Crystal  Symmetry  Functional  Result
MgZn2O3  P3m1  rigid-ion Morse (force field)  cell volume V 70.82 Å³; number of atoms in the cell 6
SnSi7C8  P3m1  PET-OMat-S (machine-learned potential)  cell volume 178.8 Å³; number of formula units Z 1; volume per atom 11.18 Å³